Computed values

When Fe3PdPt3Ni5 (space group Pmmm) is calculated with PBEsol, the volume of the conventional unit cell is 147.8 Å³ and the number of formula units Z is 1.
When MgCdZn2Se4 (space group P-42m) is calculated with PET-MAD-S 1.6+D3(BJ) (machine-learned potential), the unit cell volume is 196.7 Å³ and the number of formula units Z is 1.